Simulation summary

Compound	Symmetry	Method	Remark	Result
BaLaCuTe2Se	Cmcm, #63	r2SCAN+SOC	The undoped crystal's own electrons and holes change the coefficient by 10 μV/K or more up to 10¹⁸ per cm³ at 900 K, and the second set's often at heavier doping and lower temperature too. Those values hang on the gap, and on giving electrons and holes the same relaxation time. r2SCAN usually makes a gap too narrow. HSE06 gives these bands a gap of 1.22 eV	σ_aa/τ at zero doping and T = 600 K 0.00075 ×10¹⁸ per Ω m s; σ_aa/τ at zero doping and T = 900 K 0.028 ×10¹⁸ per Ω m s; intrinsic b-axis conductivity per unit relaxation time (σ_b/τ) at T = 600 K 0.00046 ×10¹⁸ per Ω m s; intrinsic b-axis conductivity per unit relaxation time (σ_b/τ) at T = 900 K 0.017 ×10¹⁸ per Ω m s; intrinsic c-axis conductivity per unit relaxation time (σ_c/τ) at T = 600 K 0.00026 ×10¹⁸ per Ω m s; intrinsic c-axis conductivity per unit relaxation time (σ_c/τ) at T = 900 K 0.0098 ×10¹⁸ per Ω m s
Ag2CdGeO4	I-4, #82	r2SCAN+SOC	The undoped crystal's own electrons and holes change the coefficient by 10 μV/K or more up to 10²⁰ per cm³ at 300 K, up to 10²⁰ at 600 K and up to 10²¹ at 900 K, and the second set's often at heavier doping and lower temperature too. Those values, of which some even have their sign reversed, hang on the overlap, and on giving electrons and holes the same relaxation time. r2SCAN can close a real gap. HSE06 gives these bands a gap of 0.83 eV	σ/τ at zero doping and T = 300 K 3.6 ×10¹⁸ per Ω m s; σ/τ at zero doping and T = 600 K 5.8 ×10¹⁸ per Ω m s; σ/τ at zero doping and T = 900 K 8.7 ×10¹⁸ per Ω m s
Y6PdBr10	P-1, #2	HSE06+SOC	-	relaxation-time-normalized electrical conductivity of the undoped crystal along its most conductive axis at 600 K 0.0077 ×10¹⁸ per Ω m s; relaxation-time-normalized electrical conductivity of the undoped crystal along its most conductive axis at 900 K 0.15 ×10¹⁸ per Ω m s; σ_2/τ (undoped, 600 K) 0.0066 ×10¹⁸ per Ω m s; σ_2/τ (undoped, 900 K) 0.13 ×10¹⁸ per Ω m s; undoped electrical conductivity over relaxation time along the third principal axis at 600 K 0.0040 ×10¹⁸ per Ω m s; undoped electrical conductivity over relaxation time along the third principal axis at 900 K 0.073 ×10¹⁸ per Ω m s
calcium digermanide (CaGe2)	P-3m1, #164	HSE06+SOC	-	σ_aa/τ at zero doping and T = 300 K 50 ×10¹⁸ per Ω m s; σ_aa/τ at zero doping and T = 600 K 49 ×10¹⁸ per Ω m s; σ_aa/τ at zero doping and T = 900 K 50 ×10¹⁸ per Ω m s
Ca2Pd3O8	R-3m, #166	r2SCAN+SOC	The undoped crystal's own electrons and holes change the coefficient by 10 μV/K or more up to 10¹⁹ per cm³ at 900 K, and the second set's often at heavier doping and lower temperature too. Those values, of which some even have their sign reversed, hang on the gap, and on giving electrons and holes the same relaxation time. r2SCAN usually makes a gap too narrow. HSE06 gives these bands a gap of 2.78 eV; The holes are so heavy that they may hop rather than move in bands, which the calculation assumes	σ/τ at zero doping and T = 600 K 0.00014 ×10¹⁸ per Ω m s; σ/τ at zero doping and T = 900 K 0.011 ×10¹⁸ per Ω m s
copper(I) oxide (Cu2O)	P21/m, #11	r2SCAN+SOC	The undoped crystal's own electrons and holes change the coefficient by 10 μV/K or more up to 10²⁰ per cm³ at 300 K, up to 10²⁰ at 600 K and up to 10²¹ at 900 K, and the second set's often at heavier doping and lower temperature too. Those values, of which some even have their sign reversed, hang on the overlap, and on giving electrons and holes the same relaxation time. r2SCAN can close a real gap. HSE06 gives these bands a gap of 0.35 eV	relaxation-time-normalized electrical conductivity of the undoped crystal along its most conductive axis at room temperature 20 ×10¹⁸ per Ω m s; relaxation-time-normalized electrical conductivity of the undoped crystal along its most conductive axis at 600 K 21 ×10¹⁸ per Ω m s; relaxation-time-normalized electrical conductivity of the undoped crystal along its most conductive axis at 900 K 24 ×10¹⁸ per Ω m s; σ_2/τ (undoped, 300 K) 13 ×10¹⁸ per Ω m s; σ_2/τ (undoped, 600 K) 15 ×10¹⁸ per Ω m s; σ_2/τ (undoped, 900 K) 18 ×10¹⁸ per Ω m s
ScNbPt2Sn2	Pmn21, #31	r2SCAN+SOC	The undoped crystal's own electrons and holes change the coefficient by 10 μV/K or more up to 10¹⁸ per cm³ at 600 K and up to 10¹⁹ at 900 K, and the second set's often at heavier doping and lower temperature too. Those values, of which some even have their sign reversed, hang on the gap, and on giving electrons and holes the same relaxation time. HSE06 gives these bands a gap of 0.88 eV	σ_aa/τ at zero doping and T = 300 K 6e-05 ×10¹⁸ per Ω m s; σ_aa/τ at zero doping and T = 600 K 0.043 ×10¹⁸ per Ω m s; σ_aa/τ at zero doping and T = 900 K 0.46 ×10¹⁸ per Ω m s; intrinsic b-axis conductivity per unit relaxation time (σ_b/τ) at room temperature 9.8e-06 ×10¹⁸ per Ω m s; intrinsic b-axis conductivity per unit relaxation time (σ_b/τ) at T = 600 K 0.0052 ×10¹⁸ per Ω m s; intrinsic b-axis conductivity per unit relaxation time (σ_b/τ) at T = 900 K 0.049 ×10¹⁸ per Ω m s
InGa5As4	R3m, #160	HSE06+SOC	-	σ/τ at zero doping and T = 300 K 200 ×10¹⁸ per Ω m s; σ/τ at zero doping and T = 600 K 210 ×10¹⁸ per Ω m s; σ/τ at zero doping and T = 900 K 210 ×10¹⁸ per Ω m s
BiScSe3	P21/m, #11	r2SCAN+SOC	The undoped crystal's own electrons and holes change the coefficient by 10 μV/K or more up to 10¹⁸ per cm³ at 600 K and up to 10¹⁹ at 900 K, and the second set's often at heavier doping and lower temperature too. Those values hang on the gap, and on giving electrons and holes the same relaxation time. r2SCAN usually makes a gap too narrow. HSE06 gives these bands a gap of 0.84 eV	relaxation-time-normalized electrical conductivity of the undoped crystal along its most conductive axis at room temperature 1.8e-05 ×10¹⁸ per Ω m s; relaxation-time-normalized electrical conductivity of the undoped crystal along its most conductive axis at 600 K 0.019 ×10¹⁸ per Ω m s; relaxation-time-normalized electrical conductivity of the undoped crystal along its most conductive axis at 900 K 0.22 ×10¹⁸ per Ω m s; σ_2/τ (undoped, 300 K) 9.6e-06 ×10¹⁸ per Ω m s; σ_2/τ (undoped, 600 K) 0.012 ×10¹⁸ per Ω m s; σ_2/τ (undoped, 900 K) 0.16 ×10¹⁸ per Ω m s
Rh2TeO6	P42/mnm	HSE06+SOC	-	σ_aa/τ at zero doping and T = 900 K 0.0034 ×10¹⁸ per Ω m s; intrinsic c-axis conductivity per unit relaxation time (σ_c/τ) at T = 900 K 0.00029 ×10¹⁸ per Ω m s
Ba2TeSe5	Cm	HSE06+SOC	-	relaxation-time-normalized electrical conductivity of the undoped crystal along its most conductive axis at 600 K 0.00082 ×10¹⁸ per Ω m s; relaxation-time-normalized electrical conductivity of the undoped crystal along its most conductive axis at 900 K 0.038 ×10¹⁸ per Ω m s; σ_2/τ (undoped, 600 K) 0.00057 ×10¹⁸ per Ω m s; σ_2/τ (undoped, 900 K) 0.031 ×10¹⁸ per Ω m s; undoped electrical conductivity over relaxation time along the third principal axis at 600 K 4.8e-05 ×10¹⁸ per Ω m s; undoped electrical conductivity over relaxation time along the third principal axis at 900 K 0.0026 ×10¹⁸ per Ω m s
AgGe2As3	Cc, #9	HSE06+SOC	-	undoped electrical conductivity over relaxation time along the third principal axis at room temperature 3.8 ×10¹⁸ per Ω m s; undoped electrical conductivity over relaxation time along the third principal axis at 600 K 5.6 ×10¹⁸ per Ω m s; undoped electrical conductivity over relaxation time along the third principal axis at 900 K 7.8 ×10¹⁸ per Ω m s
Zr2Ni2InSb	I-42d, #122	r2SCAN+SOC	The undoped crystal's own electrons and holes change the coefficient by 10 μV/K or more up to 10¹⁹ per cm³ at 600 K and up to 10²⁰ at 900 K, and the second set's often at heavier doping and lower temperature too. Those values, of which some even have their sign reversed, hang on the gap, and on giving electrons and holes the same relaxation time. HSE06 gives these bands a gap of 0.58 eV	σ/τ at zero doping and T = 300 K 7.3e-05 ×10¹⁸ per Ω m s; σ/τ at zero doping and T = 600 K 0.067 ×10¹⁸ per Ω m s; σ/τ at zero doping and T = 900 K 0.78 ×10¹⁸ per Ω m s
ZnInGaO4	Cmcm	r2SCAN+SOC	-	σ_aa/τ at zero doping and T = 900 K 0.00066 ×10¹⁸ per Ω m s; intrinsic b-axis conductivity per unit relaxation time (σ_b/τ) at T = 900 K 0.00054 ×10¹⁸ per Ω m s; intrinsic c-axis conductivity per unit relaxation time (σ_c/τ) at T = 900 K 0.00054 ×10¹⁸ per Ω m s
SmCdGa	P-62m	r2SCAN+SOC	The undoped crystal's own electrons and holes change the coefficient by 10 μV/K or more up to 10²⁰ per cm³ at 300 K, up to 10²¹ at 600 K and up to 10²¹ at 900 K, and the second set's often at heavier doping and lower temperature too. Those values, of which some even have their sign reversed, hang on the overlap, and on giving electrons and holes the same relaxation time. r2SCAN can close a real gap. In the DFT code and without spin-orbit coupling, HSE06 gives these bands no gap	σ/τ at zero doping and T = 300 K 46 ×10¹⁸ per Ω m s; σ/τ at zero doping and T = 600 K 46 ×10¹⁸ per Ω m s; σ/τ at zero doping and T = 900 K 49 ×10¹⁸ per Ω m s
KCuHfS3	Cmcm, #63	HSE06+SOC	-	σ/τ at zero doping and T = 900 K 0.00043 ×10¹⁸ per Ω m s